| Crystal | Symmetry | Method | Remark | Result |
|---|---|---|---|---|
| ordered Hf$_{0.5}$Zr$_{0.5}$Cu$_{2}$ | F$\bar{4}$3m, cubic | HSEsol | - | cell volume (24 atoms) 350.1 Å³ |
| calcium orthostannate (Ca$_{2}$SnO$_{4}$) | Pbam, orthorhombic | r²SCAN | - | cell volume (14 atoms) 182.1 Å³; volume per atom 13.01 Å³ |
| B2 VRu | - | LDA | - | cell volume V 25.64 Å³; number of formula units Z 1 |
| Si$_{41}$C$_{39}$ | P$\bar{4}$, tetragonal | r²SCAN | - | unit cell volume 842.4 Å³; number of atoms in the cell 80 |
| strontium metatantalate (SrTa$_{2}$O$_{6}$) | C2/m, monoclinic | r2SCAN+D3(BJ)+SOC | - | unit cell volume (18 atoms) 261.6 Å³ |
| TlPd$_{2}$Sc$_{2}$ | Cmmm, orthorhombic | r²SCAN | - | unit cell volume 197.9 Å³; number of formula units Z 2 |
| OsPbF$_{6}$ | R$\bar{3}$, rhombohedral | r²SCAN | - | unit cell volume (hexagonal axes, Z = 3) 386.1 Å³; volume per atom 16.09 Å³ |
| Hf$_{3}$S$_{3}$SeTe$_{2}$ | P31m, trigonal | optB88-vdW | - | cell volume 234.4 Å³; number of formula units Z 1; volume per atom 26.05 Å³ |
| Al$_{2}$Cr$_{3}$HfC$_{2}$ | P3m1, trigonal | r2SCAN+rVV10 | - | volume of the unit cell (8 atoms) 97.05 Å³ |
| Ni$_{2}$PtCoW$_{2}$ | P4mm, tetragonal | LDA | - | cell volume 75.35 Å³; number of atoms in the cell 6; volume per atom 12.56 Å³ |
| monoclinic wolframite-type copper(II) tungstate | P2/c, monoclinic | PET-OMat-S (machine-learned potential) | not the ground state | cell volume V 137.4 Å³; number of formula units Z 2 |
| In$_{2}$Au$_{3}$Ni | P$\bar{3}$m1, trigonal | HISS | - | unit cell volume (Z = 1) 104.5 Å³ |
| Zn$_{4}$SSe$_{2}$Te | Pm, monoclinic | Stillinger-Weber (force field) | - | volume of the unit cell (8 atoms) 188.6 Å³ |
| ZnAg$_{2}$SiS$_{3}$Se | Cm, monoclinic | HSE06 | - | unit cell volume (Z = 2) 349.5 Å³ |
| FePb | Cmmm | GGA-PBEsol | - | unit cell volume (Z = 6) 229.4 Å³ |
| RhLi$_{7}$ | Fm$\bar{3}$m, cubic | r²SCAN | - | volume of the conventional unit cell 499.8 Å³; number of atoms in the cell 32 |
| SnTiRh$_{2}$ | I4/mmm, tetragonal | B3LYP | - | volume of the unit cell (8 atoms) 127.8 Å³ |
| AlCuGeSiAs$_{4}$ | I$\bar{4}$, tetragonal | r²SCAN | - | volume of the conventional unit cell 345.4 Å³; number of formula units Z 2 |
| Ru$_{3}$Si$_{2}$B$_{2}$ | Cmmm, orthorhombic | r²SCAN | - | conventional cell volume (14 atoms) 151.9 Å³ |
| Pb$_{2}$Cd$_{2}$PtAu | F222, orthorhombic | AM05 | - | cell volume V (Z = 4) 535.0 Å³; volume per atom 22.29 Å³ |
| Al$_{9}$Pt$_{3}$Ir$_{3}$W$_{2}$Mo$_{7}$ | P1, triclinic | GGA-PBEsol | - | unit cell volume (24 atoms) 357.9 Å³ |
| Na2CdPb | F-43m | GGA-PBE | - | volume of the conventional unit cell (Z = 4) 422.7 Å³ |
| B$_{7}$Bi$_{3}$As$_{2}$Sb$_{2}$ | R3m, rhombohedral | PET-MAD-S 1.6 (machine-learned potential) | - | unit cell volume (hexagonal axes, 42 atoms) 749.7 Å³ |
| beta-NaFeO2-type lithium gallium sulfide | - | r²SCAN | - | cell volume V 321.0 Å³; number of atoms in the cell 16; volume per atom 20.06 Å³ |